First-principles data

According to DFT-PBEsol, Sc3AlO in Cmmm has an electron-phonon resistivity at 300 K of 39.8 μΩ cm. According to DFT-PBEsol, SrSi2 in P6_3mc has an electron-phonon resistivity at 300 K of 26.8 μΩ cm. According to DFT (r2SCAN), GaRu4Zr2Sc in R-3m has an electron-phonon resistivity at 300 K of 14.0 μΩ cm. As measured, unstrained Ba (Im-3m) has a resistivity of 36 μΩ cm (293 K, electrical conductivity). According to DFT (r2SCAN), bcc Ba (biaxial ε_∥ = +1.5%, (001) plane) has an electron-phonon resistivity at 300 K of 25.4 μΩ cm.